Calculated properties

Crystal  Symmetry  System  Functional  Surface electron affinity [eV]
(111)-oriented Zn4(P2S6)3 surface  C2/m  outermost layer half a plane of S, subsurface S (out of ZnS), Zn (out of ZnS), PS, half a plane of S and S, from the bulk band edges  r2SCAN+rVV10  4.10
ZrICl  C2/m  two-dimensional crystal, 2 layers  HISS  3.37